First-principles data

Calculations on monoclinic Pb2SeO4F2 (#15) with DFT-HSE06 yield a theoretical band-gap energy of 4.90 eV.